DFT results

1. Al₂Se₂S in C2/m: r2SCAN+rVV10 electron mass within layers 0.40 m_e, electron density of states mass 1.6 m_e, effective density of conduction states at 300 K 5.2e+19 per cm³, distance to the next conduction band 1.21 eV, hole mass 1.2 m_e, hole mass within layers 1.8 m_e
2. Au₂(Se₆)(AsF₆)₂ in P1̄: r2SCAN+rVV10 electron mass within layers 1.4 m_e, electron density of states mass 4.2 m_e, effective density of conduction states at 300 K 2.2e+20 per cm³, distance to the next conduction band 0.47 eV, hole mass 6.8 m_e, hole mass within layers 4.7 m_e
3. CrNp₂Cl₈ in C2/m: r2SCAN+U+rVV10 electron mass within layers 28 m_e, electron density of states mass 9.1 m_e, effective density of conduction states at 300 K 6.9e+20 per cm³, distance to the next conduction band of its spin 0.92 eV, distance to the conduction bottom of the other spin 0.22 eV, hole mass 4.7 m_e
4. C₃H₅N₂NaO₄S in P2₁/c: r2SCAN+rVV10 electron mass within layers 7.0 m_e, electron density of states mass 15 m_e, effective density of conduction states at 300 K 1.5e+21 per cm³, distance to the next conduction band 0.00 eV, hole mass 24 m_e, hole mass within layers 20 m_e
5. TlHg₂TcCl₈ in P1̄: r2SCAN+rVV10 electron mass within layers 2.0 m_e, electron density of states mass 5.5 m_e, effective density of conduction states at 300 K 3.3e+20 per cm³, distance to the next conduction band of its spin 0.26 eV, hole mass 3.0 m_e, hole mass within layers 2.3 m_e